Computed values

At the PET-OMat-S (machine-learned potential) level, YCo2Si2 (space group I4/mmm) shows a volume of the conventional unit cell of 146.4 Å³ and a number of formula units Z of 2.
According to PBEsol, ScAl2BN4 (space group P2/m) has a volume of the conventional unit cell (8 atoms) of 69.45 Å³.
At the PBEsol+D3(BJ) level, GaAlSb2 (space group P3m1) shows a volume of the conventional unit cell (12 atoms) of 335.0 Å³.
According to PBEsol, antiperovskite Ti3InC (space group Pm-3m) has a volume of the conventional unit cell of 74.09 Å³, a number of atoms in the cell of 5 and a volume per atom of 14.82 Å³.
At the optB88-vdW level, C1b MnNiSb shows a volume of the conventional unit cell (12 atoms) of 206.2 Å³ and a volume per atom of 17.18 Å³.
According to HISS, SrTi2Ir3 (space group P4/mmm) has a volume of the conventional unit cell of 101.9 Å³ and a number of atoms in the cell of 6.
According to rVV10, KSbSTe (space group Pmm2) has a volume of the conventional unit cell (Z = 3) of 380.5 Å³.
At the r²SCAN+rVV10 level, Cr2ZrSe5 (space group Cmc2_1) shows a volume of the conventional unit cell (Z = 8) of 1420 Å³ and a volume per atom of 22.19 Å³.
According to r2SCAN, Ba4ZnCd (space group Cmmm) has a volume of the conventional unit cell of 549.2 Å³, a number of formula units Z of 2 and a volume per atom of 45.77 Å³.
According to LDA, 4H-gold has a volume of the conventional unit cell of 67.27 Å³ and a number of atoms in the cell of 4.
At the PBEsol level, Zn3WN4 (space group Pmn2_1) shows a volume of the conventional unit cell (16 atoms) of 193.7 Å³.
According to LDA, InB3P3As (space group P3m1) has a volume of the conventional unit cell of 119.1 Å³ and a number of atoms in the cell of 8.
At the PBE+D3(BJ) level, SnF4 (space group I4/mmm) shows a volume of the conventional unit cell (Z = 2) of 139.2 Å³.
At the r²SCAN+rVV10 level, FrDyCdSe3 (space group Cmcm) shows a volume of the conventional unit cell of 759.1 Å³, a number of atoms in the cell of 24 and a volume per atom of 31.63 Å³.
According to r²SCAN+D4, Ge2As2Te5 (space group P-3m1) has a volume of the conventional unit cell (Z = 1) of 255.7 Å³.
According to r²SCAN+rVV10, Y4GaN3 (space group P6_3/mmc) has a volume of the conventional unit cell of 273.0 Å³, a number of atoms in the cell of 16 and a volume per atom of 17.06 Å³.
At the PET-MAD-S 1.6 (machine-learned potential) level, Nb2Ge (space group I4/mmm) shows a volume of the conventional unit cell of 103.9 Å³ and a number of formula units Z of 2.
According to r2SCAN, YPdAg (space group I4mm) has a volume of the conventional unit cell of 120.9 Å³ and a number of atoms in the cell of 6.
According to PBEsol, tungsten has a volume of the conventional unit cell of 31.07 Å³ and a number of atoms in the cell of 2.
According to MACE-MPA-0 (machine-learned potential), BaSnO2 (space group R3m) has a volume of the conventional unit cell (hexagonal axes, 12 atoms) of 258.4 Å³ and a volume per atom of 21.53 Å³.
At the PBE level, TiGe3O8 (space group C2/m) shows a volume of the conventional unit cell of 240.1 Å³ and a number of atoms in the cell of 24.
At the LDA level, TaIr2Co (space group Ama2) shows a volume of the conventional unit cell of 217.9 Å³ and a number of atoms in the cell of 16.
At the HSE06 level, Li11CuMo6O24 (space group P1) shows a volume of the conventional unit cell (Z = 1) of 575.0 Å³.
According to PBEsol, LiZn2 (space group P6/mmm) has a volume of the conventional unit cell (Z = 1) of 43.08 Å³.
According to r²SCAN+rVV10, C14H14N4O6 (space group P-1) has a volume of the conventional unit cell of 325.4 Å³ and a number of atoms in the cell of 38.
At the r2SCAN level, CsIr2Si2 (space group I4/mmm) shows a volume of the conventional unit cell (10 atoms) of 242.9 Å³.
According to SevenNet-0+D3(BJ) (machine-learned potential), Sr2HfTiO6 (space group Fm-3m) has a volume of the conventional unit cell (40 atoms) of 518.2 Å³.
At the r2SCAN level, Y2RhPtGa4 (space group Amm2) shows a volume of the conventional unit cell of 291.7 Å³, a number of atoms in the cell of 16 and a volume per atom of 18.23 Å³.
At the r2SCAN level, SiP2O7 (space group P63/m) shows a volume of the conventional unit cell of 232.0 Å³, a number of atoms in the cell of 20 and a volume per atom of 11.60 Å³.
At the PBEsol level, Zn3As2O8 (space group P-1) shows a volume of the conventional unit cell of 159.3 Å³ and a number of atoms in the cell of 13.
At the r²SCAN+D3(BJ) level, 4H-cadmium iodide shows a volume of the conventional unit cell (6 atoms) of 217.5 Å³.
At the r2SCAN level, TiTa8Nb2 (space group C2/m) shows a volume of the conventional unit cell (Z = 2) of 395.1 Å³.